Computed values

orthorhombic Cr2S2BrCl (Pmm2, no. 25); r²SCAN+rVV10; volume magnetization μ0M: 0.55 T
orthorhombic Sc-Ti-Co compound Sc5TiCo6 (Cmmm, no. 65); r2SCAN; volume magnetization μ0M: 0.12 T; P(EF): 38 %
tetragonal CaFeSn2O6 (calcium iron tin oxide) (P42/nmc, no. 137); r²SCAN+U; volume magnetization μ0M: 0.39 T
orthorhombic CeSi5 (cerium silicide) (Immm, no. 71); r2SCAN; volume magnetization μ0M: 0.029 T; P(EF): 6 %
Y5Ga3 (P4/ncc); r2SCAN; volume magnetization μ0M: 0.036 T; P(EF): -7 %
trigonal CrTeI (P3m1, no. 156); r²SCAN+rVV10; volume magnetization μ0M: 0.39 T
ZrCo4Ag (F-43m); r2SCAN; volume magnetization μ0M: 0.85 T; P(EF): -50 %
CeSeCl (P21/c); r²SCAN+rVV10; volume magnetization μ0M: 0.13 T
Cs3ZnF6 (C2/m); r2SCAN; volume magnetization μ0M: 0.056 T; P(EF): -100 %
triclinic Y6FeBr10 (yttrium iron bromide) (P-1, no. 2); r²SCAN+rVV10; volume magnetization μ0M: 0.046 T
Sr17Ca12 (I-43m); r2SCAN; volume magnetization μ0M: 0.006 T
tetragonal La-Ni-Rh-Ga compound La2NiRh3Ga4 (P-4m2, no. 115); r2SCAN; volume magnetization μ0M: 0.015 T; P(EF): 14 %
NiPt (P2); r2SCAN; volume magnetization μ0M: 0.53 T; P(EF): -61 %; vs measured: NiPt (disordered, Fm-3m): saturation moment per atom 0.25 μB (disordered, vibrating sample magnetometer)
orthorhombic NTe2O7 (Pnma, no. 62); r²SCAN+rVV10; volume magnetization μ0M: 0.081 T; P(EF): -88 %
Sc4RuBi (C2/c); r2SCAN; volume magnetization μ0M: 0.073 T; P(EF): -5 %
orthorhombic Mo-Ni-Cu compound MoNi4Cu2 (Cmmm, no. 65); r2SCAN; volume magnetization μ0M: 0.043 T; P(EF): -11 %
orthorhombic Ba4Fe3O10 (barium iron oxide) (Cmce, no. 64); r²SCAN+U; volume magnetization μ0M: 0.29 T
triclinic V2(PO4)3 (P-1, no. 2); r²SCAN+U; volume magnetization μ0M: 0.054 T
cubic Ta-V-Mo-Ir compound TaVMoIr (F-43m, no. 216); r2SCAN; volume magnetization μ0M: 0.14 T; P(EF): 65 %
rhombohedral PbPuCl6 (lead plutonium chloride) (R-3, no. 148); r²SCAN+rVV10; volume magnetization μ0M: 0.20 T
triclinic Rb2NaMn3F12 (rubidium sodium manganese fluoride) (P-1, no. 2); r²SCAN+U; volume magnetization μ0M: 0.52 T
trigonal CdInPuBr6 (cadmium indium plutonium bromide) (P-31c, no. 163); r²SCAN+U; volume magnetization μ0M: 0.18 T
rhombohedral MgMnF6 (magnesium manganese fluoride) (R-3, no. 148); r²SCAN+U (remark: the magnetic order is undecided); volume magnetization μ0M: 0.37 T; lowest energy among non-FM spin configurations, referenced to FM: 0.0 meV per magnetic atom
orthorhombic Sc-Fe-In compound ScFeIn2 (Cmcm, no. 63); r2SCAN; volume magnetization μ0M: 0.32 T; P(EF): -33 %